When Pd14InTe (space group P4/mmm) is calculated with DFT-r2SCAN, the lightness (L*) is 83, the CIELAB a* (+ red, − green) is 2, the color parameter b* is 2 and the C* (CIELAB color) is 3.

We ran DFT-PBEsol on Ca2Zn4Si3Ge (space group Amm2) (remark: doubtful: it relaxed to a cell whose proportions differ from the given one's by over 8%) and found that its formation energy from the elements is -0.33 eV atom⁻¹.

We ran rVV10 on Fe on the Ti site (Fe_{Ti}) (site 1 of 2) in Hf2ZrTi2S10 (space group P3m1) (1 of 6 replaced) (remark: doubtful: the moment doesn't fit the electron count, so bands are partly filled on this k-mesh) and found that its total spin magnetic moment of the cell is 1.875 Bohr magnetons and its largest local spin magnetic moment μ_spin is 1.796 Bohr magnetons.

When Ga2Te5 (digallium pentatelluride) (space group I4/m) is calculated with HSE06 with spin–orbit coupling, the σaa/τ at zero doping and T = 900 K is 0.0032 ×10¹⁸ per Ω m s and the undoped electrical conductivity over relaxation time along the c axis at 900 K is 0.0029 ×10¹⁸ per Ω m s.

When Mo4Ir (space group I4/m) is calculated with MS1, the average volume per atom is 15.3 Å^3/atom.

When Pd5Ge (space group C2/m) is calculated with DFT-PBEsol (remark: without LO-TO splitting), the highest-frequency Γ mode without LO–TO splitting is 244 cm⁻¹.

We ran r²SCAN+rVV10 on C19H16N2OS (space group P1) and found that its average QTAIM atomic volume of C is 10.1 Å³, its average QTAIM atomic volume of H is 6.1 Å³, its average QTAIM atomic volume of O is 16.3 Å³, its average QTAIM atomic volume of N is 14.8 Å³ and its average QTAIM atomic volume of S is 30.5 Å³.

When N on the O site next to N on the O site (N_{O}–N_{O}) in anatase titania is calculated with DFT-HSE06 (remark: a level of N_O–N_O may be missing), the metastable trap level Et − Ev (+1/+2) is 3.44 eV, the metastable trap depth Ec − Et (+1/+2) is 0.21 eV, the metastable trap level Et − Ev (0/+1) is 3.32 eV, the metastable trap depth Ec − Et (0/+1) is 0.33 eV, the metastable trap level Et − Ev (-1/0) is 3.30 eV and the metastable trap depth Ec − Et (-1/0) is 0.34 eV.

When the (01-12) surface of SrHf(BO3)2 (space group R-3) (ending in O over B, O, O and SrHf, from the bulk band edges) is calculated with DFT-r2SCAN, the surface ionisation energy is 7.66 eV.

We ran DFT-r2SCAN on the (10-1) Ga(SO4)F surface (space group C2/c) (O-terminated, with GaSO2F beneath, from the bulk band edges) and found that its surface ionisation energy is 9.06 eV.

When Mn on the Rh site (Mn_{Rh}) (4-fold site) in La2Rh3CuAl4 (space group P-4m2) (1 of 12 replaced) is calculated with DFT-HSE06, the electronic density of states near the Fermi level (within about 0.4 eV) is 0.571 states/eV per atom, the spin polarization near the Fermi level is 2.63 %, the total spin magnetic moment of the cell is 3.65 Bohr magnetons and the largest local spin magnetic moment μ_spin is 4.313 Bohr magnetons.

We ran DFT-HSE06 on Be2MgZnGe4N8 (space group Pm) and found that its electron band mass is 0.26 m_e.

We ran r²SCAN+rVV10 on C36H20Fe4O12P2S2 (space group P-1) and found that its electric field gradient Vzz at P is 3.98 ×10²¹ V/m², its electric field gradient asymmetry η at the phosphorus nucleus is 0.13, its electric field gradient Vzz at S is 18.0 ×10²¹ V/m², its electric field gradient asymmetry η at the sulfur nucleus is 0.38, its magnitude of e²qQ/h at the S site is 30.3 MHz and its maximum sulfur nuclear quadrupole resonance (NQR) frequency is 15.5 MHz.

We ran r²SCAN+U+rVV10 on CsMoH2Br8 (space group P-1) and found that its spin splitting between the valence band edges is 0.10 eV and its energy separation between the spin-up and spin-down conduction band minima is 1.40 eV.

When MgV4O10 (space group Amm2) is calculated with r²SCAN+U, the formation energy from the elements is -2.45 eV atom⁻¹.

We ran HSE06 with r²SCAN's spin-orbit shift on a SnSe/SnS van der Waals heterostructure and found that its computed band gap of the bottom layer is 2.13 eV and its computed band gap of the top layer is 1.51 eV.